Simulation summary

With PET-OMAD-S (machine-learned potential), we obtain for B1 potassium chloride (KCl) (under an applied pressure of 4 GPa) a mean linear thermal expansion coefficient at 300 K of 18.88 10⁻⁶/K, a mean Grüneisen parameter at 300 K of 1.387, a heat capacity at constant pressure at 300 K of 48.84 J/(mol K) and an entropy at 298.15 K of 73.36 J/(mol K). In experiments on KCl (Fm-3m) at ambient pressure, the heat capacity is 51.3 J/(mol K) (298 K) and the standard entropy is 82.55 J/(mol K) (298 K). In experiments on KCl (NaCl structure, Fm-3m) at ambient pressure, the Grüneisen parameter is 1.49 (298 K, thermal expansion data). In experiments on KCl (sylvite, Fm-3m) at ambient pressure, the linear thermal expansion coefficient is 35.97 10⁻⁶/K (273 K).